Calculated properties

Q: What does r²SCAN give for SnIn₇ (#225)?
A: The electronic density of states at the Fermi level N(EF) is 0.46 per eV per atom.

Task: estimate the rev-vdW-DF2 result for In substituting for Cd (site 3 of 3) in CdI2 (P-3m1) (1 in 12) (remark: doubtful: the moment doesn't fit the electron count, so bands are partly filled on this k-mesh).
Answer: cell spin magnetic moment 0.563 μB and largest on-site spin moment 0.155 μB

Task: estimate the r²SCAN result for La₂SrO₄ (#227).
Answer: F_vib including zero-point energy at 50 K 44 meV per atom, F_vib including zero-point energy at 100 K 42 meV per atom, F_vib including zero-point energy at 200 K 27 meV per atom, F_vib including zero-point energy at 298 K 4 meV per atom, F_vib including zero-point energy at 600 K -108 meV per atom and F_vib including zero-point energy at 1000 K -315 meV per atom

Task: estimate the r²SCAN result for Sn₄AuRb₃ (#59).
Answer: frequency of the strongest IR mode 66 cm⁻¹, intensity of the strongest infrared line 68.7 km/mol, combined IR intensity of all vibrational modes 262 km/mol and maximum polar-mode LO frequency ωLO 183 cm⁻¹